Calculated properties

Compound; Theory; Remark; Density of the insulating layer [g/cm3]; Gate dielectric optical permittivity ε_opt
amorphous Y0.9Si0.1O1.55 gate dielectric on GaN; r²SCAN; a learned potential made the glass; 4.807; 3.648
amorphous Si0.6Mg0.4O1.6 gate dielectric on GaN; r²SCAN; a learned potential made the glass; 2.463; 2.311
amorphous B0.9Al0.1O1.5 gate dielectric on GaN; r²SCAN; a learned potential made the glass; 1.621; 1.967
amorphous Hf0.6Mg0.4O1.6 gate dielectric on monolayer WS2; r²SCAN; "a learned potential made the glass; this method failed its lab check"; 7.271; 3.674